When a (001)-oriented Pd(SeO3)2 surface (P21/c) (half a plane of O termination above half a plane of O and Se, from the bulk band edges) is calculated with HSE06 hybrid DFT, the surface electron affinity χ is 5.55 eV.